Simulation summary

Compound	Space group	Method	Remark	Result
Y-Ir-Pd-Al compound Y2IrPdAl4	No. 38	r²SCAN	metallic, and in good metals electrons carry most of the heat	K/G 1.95; longitudinal speed of sound 5.07 km s⁻¹; shear-wave speed c_s 2.80 km s⁻¹; average acoustic velocity 3.12 km s⁻¹; Debye temperature 348 K; theoretical minimum κ_L 0.83 W/(m·K)
Hf2SnB (hafnium tin boride)	No. 194	r²SCAN	-	real part of the relative permittivity at 633 nm 3.5; ε_2 at 633 nm 18